## Cs3AuCl in P21/m
r2SCAN+rVV10 results
avg. Bader charge (Cs): 0.65 e
avg. Bader charge (Au): -0.95 e
avg. Bader charge (Cl): -0.87 e

## Sr2ScPt4Si3 in P-4m2
r2SCAN meta-GGA results
avg. Bader charge (Sr): 1.39 e
avg. Bader charge (Sc): 1.56 e
avg. Bader charge (Pt): -1.48 e
avg. Bader charge (Si): 0.52 e

## Al8 Ir4 Sc3 in Fm-3m, no. 225
r2SCAN meta-GGA results
avg. Bader charge (Sc): 1.55 e
avg. Bader charge (Ir): -4.71 e
avg. Bader charge (Al): 1.77 e

## As2 Ba1 Nb1 Rh1 in I-4m2, no. 119
r2SCAN meta-GGA results
avg. Bader charge (Ba): 1.34 e
avg. Bader charge (Nb): 1.28 e
avg. Bader charge (Rh): -0.57 e
avg. Bader charge (As): -1.03 e

## ordered Ta<sub>2.5</sub>Nb<sub>0.5</sub>Mn<sub>2</sub> in P4/mmm, no. 123
r2SCAN meta-GGA results
avg. Bader charge (Ta): 0.57 e
avg. Bader charge (Nb): 0.14 e
avg. Bader charge (Mn): -0.74 e

## Au2 Ge4 Pt2 Sr3 in Immm, no. 71
r2SCAN meta-GGA results
avg. Bader charge (Sr): 1.44 e
avg. Bader charge (Pt): -0.91 e
avg. Bader charge (Au): -1.04 e
avg. Bader charge (Ge): -0.11 e

## B1 F4 Sn1 in P2<sub>1</sub>/c, no. 14
r2SCAN meta-GGA results
avg. Bader charge (Sn): 0.92 e
avg. Bader charge (B): 2.52 e
avg. Bader charge (F): -0.86 e

## calcium nitride fluoride in Fd-3m, no. 227
r2SCAN meta-GGA results
avg. Bader charge (Ca): 1.45 e
avg. Bader charge (N): -2.00 e
avg. Bader charge (F): -0.90 e

## Al1 Cu2 La2 in C2/c, no. 15
r2SCAN meta-GGA results
avg. Bader charge (La): 1.20 e
avg. Bader charge (Cu): -1.04 e
avg. Bader charge (Al): -0.31 e

## Fe12 Ti1 in I4/mmm, no. 139
r2SCAN meta-GGA results
avg. Bader charge (Ti): 1.41 e
avg. Bader charge (Fe): -0.12 e

## Br5 Co1 Cs1 Cu1 in P-1, no. 2
r2SCAN+U+rVV10 results
avg. Bader charge (Cs): 0.85 e
avg. Bader charge (Cu): 0.85 e
avg. Bader charge (Co): 1.08 e
avg. Bader charge (Br): -0.55 e

## Fe3 Mn1 in P6<sub>3</sub>/mmc, no. 194
r2SCAN meta-GGA results
avg. Bader charge (Mn): 0.45 e
avg. Bader charge (Fe): -0.15 e

## Ag7 Au1 in Fm-3m, no. 225
r2SCAN meta-GGA results
avg. Bader charge (Ag): 0.05 e
avg. Bader charge (Au): -0.37 e

## ordered In<sub>0.75</sub>Al<sub>0.25</sub>Sb in P-43m, no. 215
r2SCAN+rVV10 results
avg. Bader charge (In): 0.53 e
avg. Bader charge (Al): 1.77 e
avg. Bader charge (Sb): -0.84 e

## Cr2 O8 Tc1 U1 in Cmmm, no. 65
r2SCAN+U results
avg. Bader charge (Cr): 1.92 e
avg. Bader charge (U): 2.97 e
avg. Bader charge (Tc): 2.11 e
avg. Bader charge (O): -1.12 e

## Ac1 Cs1 Mg1 S3 in P2<sub>1</sub>/m, no. 11
r2SCAN+rVV10 results
avg. Bader charge (Cs): 0.82 e
avg. Bader charge (Mg): 1.66 e
avg. Bader charge (Ac): 2.07 e
avg. Bader charge (S): -1.52 e

## Ca1 P2 Pd2 in P4/nmm, no. 129
r2SCAN meta-GGA results
avg. Bader charge (Ca): 1.45 e
avg. Bader charge (Pd): -0.31 e
avg. Bader charge (P): -0.42 e

## Fe4 Hf5 Pt1 in P4/mmm, no. 123
r2SCAN meta-GGA results
avg. Bader charge (Hf): 1.35 e
avg. Bader charge (Fe): -1.26 e
avg. Bader charge (Pt): -1.70 e

## As1 Sn3 Te4 Y8 in R-3m, no. 166
r2SCAN+rVV10 results
avg. Bader charge (Y): 1.71 e
avg. Bader charge (Sn): -1.98 e
avg. Bader charge (As): -1.93 e
avg. Bader charge (Te): -1.44 e

## Al1 Cu1 S1 Se1 in I2<sub>1</sub>2<sub>1</sub>2<sub>1</sub>, no. 24
r2SCAN meta-GGA results
avg. Bader charge (Cu): 0.48 e
avg. Bader charge (Al): 2.28 e
avg. Bader charge (Se): -1.33 e
avg. Bader charge (S): -1.43 e

## Ca2Co3Ge5 in C2/c
r2SCAN meta-GGA results
avg. Bader charge (Ca): 1.36 e
avg. Bader charge (Co): -0.32 e
avg. Bader charge (Ge): -0.35 e

## Rb2CaPaTe4 in P2/m
r2SCAN+rVV10 results
avg. Bader charge (Rb): 0.78 e
avg. Bader charge (Ca): 1.48 e
avg. Bader charge (Pa): 1.95 e
avg. Bader charge (Te): -1.25 e

## Cr2VTe4 in C2/m
r2SCAN meta-GGA results
avg. Bader charge (Cr): 1.00 e
avg. Bader charge (V): 1.10 e
avg. Bader charge (Te): -0.77 e

## As1 C2 Hf4 Zn1 in P-6m2, no. 187
r2SCAN meta-GGA results
avg. Bader charge (Hf): 1.75 e
avg. Bader charge (Zn): -1.10 e
avg. Bader charge (C): -2.25 e
avg. Bader charge (As): -1.41 e

## Ca3 Ge4 Pd2 in C2/m, no. 12
r2SCAN meta-GGA results
avg. Bader charge (Ca): 1.39 e
avg. Bader charge (Pd): -0.86 e
avg. Bader charge (Ge): -0.62 e

## B4 Ru4 Y1 in I4<sub>1</sub>/acd, no. 142
r2SCAN meta-GGA results
avg. Bader charge (Y): 1.79 e
avg. Bader charge (Ru): -0.20 e
avg. Bader charge (B): -0.25 e

## ScTiPdPt in F-43m
r2SCAN meta-GGA results
avg. Bader charge (Sc): 1.65 e
avg. Bader charge (Ti): 1.48 e
avg. Bader charge (Pd): -1.21 e
avg. Bader charge (Pt): -1.91 e

## Cu3 F5 O1 in P1, no. 1
r2SCAN meta-GGA results
avg. Bader charge (Cu): 1.47 e
avg. Bader charge (O): -0.92 e
avg. Bader charge (F): -0.70 e

## Ca1 Ni4 Sn2 in I4/mcm, no. 140
r2SCAN meta-GGA results
avg. Bader charge (Ca): 1.39 e
avg. Bader charge (Ni): -0.40 e
avg. Bader charge (Sn): 0.11 e

## Sc2MnGeC in P4/mmm
r2SCAN meta-GGA results
avg. Bader charge (Sc): 1.61 e
avg. Bader charge (Mn): 0.61 e
avg. Bader charge (Ge): -1.75 e
avg. Bader charge (C): -2.09 e

## Ce1 In1 K1 Se3 in P2<sub>1</sub>/m, no. 11
r2SCAN+rVV10 results
avg. Bader charge (K): 0.82 e
avg. Bader charge (Ce): 1.82 e
avg. Bader charge (In): 0.61 e
avg. Bader charge (Se): -1.09 e

## ordered CeBr<sub>0.5</sub>Cl<sub>2.5</sub> in Pm, no. 6
r2SCAN+U results
avg. Bader charge (Ce): 2.11 e
avg. Bader charge (Br): -0.65 e
avg. Bader charge (Cl): -0.71 e